| Formula | Space group | System | Method | Remark | Result |
|---|---|---|---|---|---|
| SmErIn2Se4 | P2/m | - | r²SCAN+rVV10 | 4f levels left out | calculated minimum direct band gap 0.82 eV |
| Pb3Cd2Se5 | R-3m | +2% uniaxial deformation along [11-20] | DFT-PBEsol | - | calculated bandgap energy 0.19 eV |
| Cd3BeS4 | I-42m | interstitial S | DFT-HSE06 | - | trap level Et − Ev (2+/+) 0.31 eV; trap depth Ec − Et (2+/+) 2.40 eV; trap level Et − Ev (+/0) 0.61 eV; trap depth Ec − Et (+/0) 2.10 eV |
| LiBaSr2Sc2GaAs2O5 | Imma | - | DFT-HSE06 | - | calculated minimum direct band gap 2.12 eV |
| BaGa2Sn2 | I4/mmm | - | DFT-r2SCAN | - | principal component of the electric field gradient at the barium site 0.21 ×10²¹ V/m²; EFG asymmetry (Ba) 0.00; unsigned quadrupole coupling constant (QCC) of Ba 1.19 MHz; highest NQR transition frequency for Ba 0.594 MHz; principal component of the electric field gradient at the gallium site -4.32 ×10²¹ V/m²; EFG asymmetry (Ga) 0.00 |
| FeHg2Al3Ga3 | P-62m | - | DFT-PBEsol | - | calculated bandgap energy 0.00 eV |
| SnGeSb2S5 | R3m | - | rVV10 | - | lowest optical phonon frequency at Γ (imaginary shown as negative) 28.49 1/cm |
| monoclinic lithium metatitanate | - | 300 K | DFT-r2SCAN | - | phonon thermal conductivity in the a direction inside one 100 nm grain 2.9 W m⁻¹ K⁻¹; single-grain lattice thermal conductivity κl (b axis, 100 nm grain) 3.0 W m⁻¹ K⁻¹; c-axis lattice thermal conductivity of a single 100 nm grain 2.2 W m⁻¹ K⁻¹ |
| Cu6SnWSe8 | F-43m | Cu vacancy, in the growth that favours it most | r²SCAN with HSE06 band edges | - | formation energy ΔEf with the Fermi level at the center of the bandgap 0.42 eV |
| Cu2MgO4 | I41/a | interstitial H (H(i)), atomic chemical potentials pinned by the products of host decomposition | r²SCAN with HSE06 band edges | - | formation energy (charge +1, Fermi level at VBM) -0.73 eV; formation energy (charge 0, Fermi level at VBM) 1.27 eV |
| TiCo4Pt | F-43m | - | DFT-r2SCAN | - | ratio of absorption cross-section to particle volume for a small sphere suspended in water at wavelengths of 400 to 700 nm 13 μm²/μm³; ratio of absorption cross-section to particle volume for a small sphere suspended in water at wavelengths of 700 to 1350 nm 3.6 μm²/μm³ |
| Ba3ScRhO6 | R-3c | 300 K | DFT-r2SCAN | - | 50% thermal conductivity accumulation frequency 63 1/cm; 90% thermal conductivity accumulation frequency 228 1/cm |